According to DFT (LDA), ZrSi2C3 (Pmm2) (remark: doubtful: it includes the strain energy of another functional's geometry) has a formation energy from the elements of 0.00 eV per atom.

According to r²SCAN shifted to the HSE06 gap, calcium hexafluorotitanate (CaTiF6) (R-3) has a refractive index at 589 nm (E ⊥ c) of 1.47 and a refractive index n in the crystallographic c direction at λ = 589 nm of 1.48.

According to DFT (r2SCAN), SrGeOS (Pbcm) (for T = 300 K) has a κ_lat (a axis) of 2.3 W/mK, a lattice thermal conductivity along the b axis of 3.9 W/mK and a lattice part of the thermal conductivity along c of 9.6 W/mK.

According to r²SCAN shifted to the HSE06 gap + SOC, PtFr2H4 (I4/mmm) has a long-wavelength index of refraction of 1.83, an electronic dielectric constant of 3.36, a RI at 589 nm of 1.90, an optical anisotropy Δn in the long-wavelength limit of 0.005, a Δn at 589 nm of 0.036 and an Abbe number Vd of 15.